Simulation summary

Crystal, Space group, Case, Theory, Result
TaZrB4, "P6/mmm, hexagonal", -, mBEEF, density of states within about 0.2 eV of the Fermi level 0.218 states/eV per atom
CaNiCN, "P4/nmm, tetragonal", -, GGA-PBEsol, density of states within about 0.2 eV of the Fermi level 0.306 states/eV per atom; shear modulus (Hill average) 82.43 GPa; Young's modulus (Hill average) 210.6 GPa; elastic constant C11 238.5 GPa; elastic constant C12 156.0 GPa; elastic constant C13 77.76 GPa
Ta2AlC MAX phase, "P63/mmc, hexagonal", under 10 GPa pressure, GGA-PBEsol, density of states within about 0.2 eV of the Fermi level 0.318 states/eV per atom
MnRuAs4, "P2/m, monoclinic", -, vdW-DF-cx, density of states within about 0.2 eV of the Fermi level 0.319 states/eV per atom; spin polarisation near the Fermi level -92.66 %; largest spin moment on one atom 1.071 μB
MnVSe3, "P21/m, monoclinic", "under biaxial strain of +2.25% in the (001) plane, other dimensions fixed", HSE, density of states within about 0.2 eV of the Fermi level 0.109 states/eV per atom; largest spin moment on one atom 4.077 μB
TiV2Mo, Fm-3m, on the lattice of TiNb2Mo, GGA-PBEsol, density of states within about 0.2 eV of the Fermi level 1.867 states/eV per atom; mean Fermi velocity 3.106 10⁵ m/s; spin polarisation near the Fermi level -14.21 %; largest spin moment on one atom 0.438 μB
Ir3P2, P-4m2, -, HSE, density of states within about 0.2 eV of the Fermi level 0.472 states/eV per atom
WP2, "I4/mcm, tetragonal", -, GGA-PBEsol, density of states within about 0.2 eV of the Fermi level 0.545 states/eV per atom
Ag2InSn, Amm2, -, SG4, density of states within about 0.2 eV of the Fermi level 0.331 states/eV per atom; mean Fermi velocity 9.492 10⁵ m/s
(001)-oriented Pd8GaGe2 surface, "Immm, orthorhombic", 17.4 Å thin film, r²SCAN, density of states within about 0.2 eV of the Fermi level 0.345 states/eV per atom
Y2NBi, "P4/nmm, tetragonal", +1% (110) biaxial strain, r²SCAN, "density of states within about 0.2 eV of the Fermi level 0.066 states/eV per atom; energy relative to the unstrained cell 2.657 meV/atom; mean in-plane stress, positive in tension 1.766 GPa"
Ti6Si2C, "P4/mmm, tetragonal", -, HISS, density of states within about 0.2 eV of the Fermi level 0.613 states/eV per atom